Simulation summary

Within a dielectric-dependent hybrid + spin-orbit coupling, La0.5Bi0.5ScO3/SrHfO3 on CaZrO3(001) is found to have a band offset VBM(La₀.₅Bi₀.₅ScO₃) − VBM(SrHfO₃) of 1.313 eV, a calculated band gap Eg of La₀.₅Bi₀.₅ScO₃ of 3.826 eV and a calculated band gap Eg of SrHfO₃ of 6.328 eV.

the AlAs₀.₄₃₇₅Sb₀.₅₆₂₅/Hg₀.₅Zn₀.₅Se heterojunction, pseudomorphic on InP₀.₉₃₇₅Sb₀.₀₆₂₅(110) was studied in HSE06 + spin-orbit coupling, where its band offset VBM(AlAs₀.₄₃₇₅Sb₀.₅₆₂₅) − VBM(Hg₀.₅Zn₀.₅Se) equals 0.622 eV, its calculated band gap Eg of AlAs₀.₄₃₇₅Sb₀.₅₆₂₅ equals 1.488 eV and its calculated band gap Eg of Hg₀.₅Zn₀.₅Se equals 0.827 eV.

β-Al0.75In0.25GaO3/β-Al0.5In0.5GaO3 on β-Al0.75In0.25GaO3(001) was studied in a dielectric-dependent hybrid + spin-orbit coupling (remark: this method failed a lab check: barrier for holes), where its band offset VBM(β-Al₀.₇₅In₀.₂₅GaO₃) − VBM(β-Al₀.₅In₀.₅GaO₃) equals -0.197 eV.

the LaScO₃/PbHf₀.₇₅Ti₀.₂₅O₃ heterojunction, pseudomorphic on KNbO₃(001) was studied in a dielectric-dependent hybrid + spin-orbit coupling, where its band offset VBM(LaScO₃) − VBM(PbHf₀.₇₅Ti₀.₂₅O₃) equals -0.788 eV, its calculated band gap Eg of LaScO₃ equals 6.197 eV and its calculated band gap Eg of PbHf₀.₇₅Ti₀.₂₅O₃ equals 3.006 eV.

the Ge₀.₉₀₆₂₅Sn₀.₀₉₃₇₅/Al₀.₂₅Ga₀.₇₅As heterojunction, pseudomorphic on Ge(110) was studied in HSE06 + spin-orbit coupling, where its band offset VBM(Ge₀.₉₀₆₂₅Sn₀.₀₉₃₇₅) − VBM(Al₀.₂₅Ga₀.₇₅As) equals 0.946 eV, its calculated band gap Eg of Ge₀.₉₀₆₂₅Sn₀.₀₉₃₇₅ equals 0.364 eV and its calculated band gap Eg of Al₀.₂₅Ga₀.₇₅As equals 1.625 eV.

Within HSE06 + spin-orbit coupling, In0.4375Al0.5Ga0.0625P/GaAs on GaAs(110) is found to have a band offset VBM(In₀.₄₃₇₅Al₀.₅Ga₀.₀₆₂₅P) − VBM(GaAs) of -0.764 eV, a calculated band gap Eg of In₀.₄₃₇₅Al₀.₅Ga₀.₀₆₂₅P of 2.187 eV and a calculated band gap Eg of GaAs of 1.304 eV.

the In₀.₂₅Ga₀.₇₅N/In₀.₁₈₇₅Al₀.₃₁₂₅Ga₀.₅N heterojunction, pseudomorphic on In₀.₂₅Ga₀.₇₅N(0001) was studied in HSE06 + spin-orbit coupling (remark: this method failed a lab check: barrier for holes), where its band offset VBM(In₀.₂₅Ga₀.₇₅N) − VBM(In₀.₁₈₇₅Al₀.₃₁₂₅Ga₀.₅N) equals 0.228 eV.

the β-Al₀.₅Ga₁.₅O₃/β-Al₁.₅In₀.₂₅Ga₀.₂₅O₃ heterojunction, pseudomorphic on β-Ga₂O₃(001) was studied in a dielectric-dependent hybrid + spin-orbit coupling (remark: this method failed a lab check: barrier for holes), where its band offset VBM(β-Al₀.₅Ga₁.₅O₃) − VBM(β-Al₁.₅In₀.₂₅Ga₀.₂₅O₃) equals 0.299 eV.

Within a dielectric-dependent hybrid + spin-orbit coupling, the AgNbO₃/CaZrO₃ heterojunction, pseudomorphic on CaZrO₃(001) is found to have a band offset VBM(AgNbO₃) − VBM(CaZrO₃) of 1.309 eV, a calculated band gap Eg of AgNbO₃ of 2.230 eV and a calculated band gap Eg of CaZrO₃ of 6.155 eV.

Within a dielectric-dependent hybrid + spin-orbit coupling, the NaSbO₃/BiAlO₃ heterojunction, pseudomorphic on CaTiO₃(001) is found to have a band offset VBM(NaSbO₃) − VBM(BiAlO₃) of -1.82 eV, a calculated band gap Eg of NaSbO₃ of 3.93 eV and a calculated band gap Eg of BiAlO₃ of 2.74 eV.

LaScO3/KTa0.75Nb0.25O3 on LaScO3(001) was studied in a dielectric-dependent hybrid + spin-orbit coupling, where its band offset VBM(LaScO₃) − VBM(KTa₀.₇₅Nb₀.₂₅O₃) equals -0.152 eV, its calculated band gap Eg of LaScO₃ equals 6.168 eV and its calculated band gap Eg of KTa₀.₇₅Nb₀.₂₅O₃ equals 3.325 eV.

Within a dielectric-dependent hybrid + spin-orbit coupling, the KNbO₃/CaHf₀.₂₅Ti₀.₇₅O₃ heterojunction, pseudomorphic on SrTiO₃(001) is found to have a band offset VBM(KNbO₃) − VBM(CaHf₀.₂₅Ti₀.₇₅O₃) of 0.016 eV, a calculated band gap Eg of KNbO₃ of 2.983 eV and a calculated band gap Eg of CaHf₀.₂₅Ti₀.₇₅O₃ of 4.043 eV.

the LaAl₀.₅Sc₀.₅O₃/NaNbO₃ heterojunction, pseudomorphic on LaAl₀.₅Sc₀.₅O₃(001) was studied in a dielectric-dependent hybrid + spin-orbit coupling, where its band offset VBM(LaAl₀.₅Sc₀.₅O₃) − VBM(NaNbO₃) equals -0.039 eV, its calculated band gap Eg of LaAl₀.₅Sc₀.₅O₃ equals 6.399 eV and its calculated band gap Eg of NaNbO₃ equals 3.411 eV.

the La₀.₅Bi₀.₅ScO₃/SrZrO₃ heterojunction, pseudomorphic on Sr₀.₅Pb₀.₅Zr₀.₅Sn₀.₅O₃(001) was studied in a dielectric-dependent hybrid + spin-orbit coupling, where its band offset VBM(La₀.₅Bi₀.₅ScO₃) − VBM(SrZrO₃) equals 1.058 eV, its calculated band gap Eg of La₀.₅Bi₀.₅ScO₃ equals 3.853 eV and its calculated band gap Eg of SrZrO₃ equals 5.917 eV.

Within HSE06 + spin-orbit coupling, the ZnSe/GaAs₀.₅₆₂₅P₀.₄₃₇₅ heterojunction, pseudomorphic on ZnSe(110) is found to have a band offset VBM(ZnSe) − VBM(GaAs₀.₅₆₂₅P₀.₄₃₇₅) of -0.795 eV, a calculated band gap Eg of ZnSe of 2.323 eV and a calculated band gap Eg of GaAs₀.₅₆₂₅P₀.₄₃₇₅ of 1.607 eV.

Within HSE06 + spin-orbit coupling, Hg0.0625Zn0.3125Mg0.625S/In0.5Al0.5As0.375P0.625 on GaAs(110) is found to have a band offset VBM(Hg₀.₀₆₂₅Zn₀.₃₁₂₅Mg₀.₆₂₅S) − VBM(In₀.₅Al₀.₅As₀.₃₇₅P₀.₆₂₅) of -1.55 eV, a calculated band gap Eg of Hg₀.₀₆₂₅Zn₀.₃₁₂₅Mg₀.₆₂₅S of 3.47 eV and a calculated band gap Eg of In₀.₅Al₀.₅As₀.₃₇₅P₀.₆₂₅ of 1.82 eV.

Within a dielectric-dependent hybrid + spin-orbit coupling, the KNbO₃/Ba₀.₅Pb₀.₅Hf₀.₇₅Ti₀.₂₅O₃ heterojunction, pseudomorphic on KNbO₃(001) is found to have a band offset VBM(KNbO₃) − VBM(Ba₀.₅Pb₀.₅Hf₀.₇₅Ti₀.₂₅O₃) of -0.643 eV, a calculated band gap Eg of KNbO₃ of 2.889 eV and a calculated band gap Eg of Ba₀.₅Pb₀.₅Hf₀.₇₅Ti₀.₂₅O₃ of 3.674 eV.

Within a dielectric-dependent hybrid + spin-orbit coupling, β-In0.5Ga1.5O3/β-In0.25Ga1.75O3 on β-In0.5Ga1.5O3(010) (remark: this method failed a lab check: barrier for holes) is found to have a band offset VBM(β-In₀.₅Ga₁.₅O₃) − VBM(β-In₀.₂₅Ga₁.₇₅O₃) of 0.016 eV.

Within HSE06 + spin-orbit coupling, the Al₀.₁₈₇₅Ga₀.₈₁₂₅N/In₀.₀₆₂₅Al₀.₃₇₅Ga₀.₅₆₂₅N heterojunction, pseudomorphic on Al₀.₁₈₇₅Ga₀.₈₁₂₅N(10−10) (remark: this method failed a lab check: barrier for holes) is found to have a band offset VBM(Al₀.₁₈₇₅Ga₀.₈₁₂₅N) − VBM(In₀.₀₆₂₅Al₀.₃₇₅Ga₀.₅₆₂₅N) of 0.0459 eV.

the SrZr₀.₇₅Sn₀.₂₅O₃/PbHfO₃ heterojunction, pseudomorphic on SrZr₀.₇₅Sn₀.₂₅O₃(001) was studied in a dielectric-dependent hybrid + spin-orbit coupling, where its band offset VBM(SrZr₀.₇₅Sn₀.₂₅O₃) − VBM(PbHfO₃) equals -1.326 eV, its calculated band gap Eg of SrZr₀.₇₅Sn₀.₂₅O₃ equals 6.239 eV and its calculated band gap Eg of PbHfO₃ equals 3.610 eV.

Within a dielectric-dependent hybrid + spin-orbit coupling, the Ba₀.₅Pb₀.₅Hf₀.₅Sn₀.₅O₃/SrZr₀.₇₅Hf₀.₂₅O₃ heterojunction, pseudomorphic on Ca₀.₅Pb₀.₅HfO₃(001) is found to have a band offset VBM(Ba₀.₅Pb₀.₅Hf₀.₅Sn₀.₅O₃) − VBM(SrZr₀.₇₅Hf₀.₂₅O₃) of 0.771 eV, a calculated band gap Eg of Ba₀.₅Pb₀.₅Hf₀.₅Sn₀.₅O₃ of 4.40 eV and a calculated band gap Eg of SrZr₀.₇₅Hf₀.₂₅O₃ of 6.01 eV.

Within HSE06 + spin-orbit coupling, the In₀.₃₁₂₅Ga₀.₆₈₇₅As₀.₃₁₂₅Sb₀.₆₈₇₅/Al₀.₇₅Ga₀.₂₅Sb heterojunction, pseudomorphic on GaSb(001) is found to have a band offset VBM(In₀.₃₁₂₅Ga₀.₆₈₇₅As₀.₃₁₂₅Sb₀.₆₈₇₅) − VBM(Al₀.₇₅Ga₀.₂₅Sb) of 0.219 eV and a calculated band gap Eg of Al₀.₇₅Ga₀.₂₅Sb of 1.35 eV.